Calculated properties

wurtzite gallium mononitride, calcium–aluminum complex (Ca(Ga)–Al(Ga)) | DFT (r2SCAN) | E_rel (lowest found at r = 4.5 Å, q = -1, zero at the nearest pair) 0.04 eV
4H-carborundum, titanium–nitrogen complex (Ti(Si)–N(C)) | DFT (r2SCAN) | E_rel (lowest found at r = 3.61 Å, q = +1, zero at the nearest pair) 0.53 eV
monoclinic hafnium(IV) oxide (P2₁/c), zirconium–tin complex (Zr(Hf)–Sn(Hf)) | DFT (r2SCAN) | E_rel (lowest found at r = 4.54 Å, q = 0, zero at the nearest pair) 0.01 eV
diamond (carbon), germanium–germanium complex (Ge(C)–Ge(C)) | DFT (r2SCAN) | E_rel (lowest found at r = 2.52 Å, q = 0, zero at the nearest pair) -2.79 eV | E_rel (lowest found at r = 2.95 Å, q = 0, zero at the nearest pair) -3.02 eV | E_rel (lowest found at r = 3.56 Å, q = 0, zero at the nearest pair) -2.73 eV